Mg6PdIn3 (P4/mmm) was studied in r2SCAN meta-GGA, where its V/N equals 21.2 Å³ per atom.
Within r2SCAN meta-GGA, triclinic CaGeP₂S₆ (P1) is found to have a V/N of 24.7 Å³ per atom.